Simulation summary

## NbCo₅ in Cmmm
r²SCAN results
mean Bader effective charge Q_B of Nb: 1.15 e
mean Bader effective charge Q_B of Co: -0.23 e